{"formula": "MgCN2(01-12) [R-3m]/BiVO4(110) [C2/c] stack", "xc": "r2SCAN+rVV10 with HSE06 band edges", "VBO (MgCN2 relative to BiVO4) [eV]": 0.86, "CBO (MgCN2 relative to BiVO4) [eV]": 2.74}
{"formula": "KPbAsCl6", "sg": "P312", "xc": "r2SCAN+rVV10", "volume [A^3/atom]": 30.5}
{"formula": "Ra2MnTiO5", "sg": "Ima2", "xc": "r2SCAN+U", "net magnetization [Bohr magnetons per atom]": 0.00}
{"formula": "Hf3RuN", "sg": "Cmcm", "xc": "r²SCAN", "absorption cross section per unit volume of a small sphere in water from 400 to 700 nm [μm²/μm³]": 14, "absorption cross section per unit volume of a small sphere in water from 700 to 1350 nm [μm²/μm³]": 5.2}
{"formula": "Pt2Al3", "sg": "#164", "xc": "r2SCAN, from the Fermi surface", "⟨ω_p⟩ [eV]": 5.53}
{"formula": "CaAu2GaSn", "sg": "#129", "xc": "r²SCAN", "resistivity–mean free path product along the worst axis [×10⁻¹⁶ Ω m²]": 31.8}
{"formula": "Fe3Pd5", "sg": "#65", "case": "Vac_Fe^{0} (next to 4 Fe and 8 Pd), 32-atom cell", "xc": "r²SCAN", "average outward displacement of the defect's nearest neighbors [Å]": -0.024, "maximum atomic displacement in the host lattice [Å]": 0.067}
{"formula": "LiSr2RuN4", "sg": "#11", "xc": "r²SCAN", "Bader volume averaged over Li sites [Å³]": 3.2, "Bader volume averaged over Sr sites [Å³]": 16.9, "Bader volume averaged over Ru sites [Å³]": 12.3, "Bader volume averaged over N sites [Å³]": 16.9}
{"formula": "HgGa4Sb4Te", "sg": "R3m", "xc": "r2SCAN+rVV10", "average phonon frequency [1/cm]": 134, "Θ_D from the first moment of the phonon DOS [K]": 257, "maximum phonon gap width Δω_max [1/cm]": 19, "ZPVE [meV atom⁻¹]": 24.9, "specific isochoric heat capacity c_v at T = 298 K [J/(g K)]": 0.218}
{"formula": "ullmannite-type IrSbSe (211) surface", "sg": "#198", "xc": "r²SCAN", "remark": "may be polar", "surface energy γ [J/m2]": 1.46}
{"formula": "Ni3AuZn2", "sg": "P4/mmm", "xc": "r²SCAN", "DOS at the Fermi level [per eV per atom]": 0.40}
{"formula": "BaRu2Sb2", "sg": "I4/mmm", "case": "neutral Ru vacancy", "xc": "r²SCAN", "net moment change per monovacancy (ΔM_vac) [μB]": 0.00}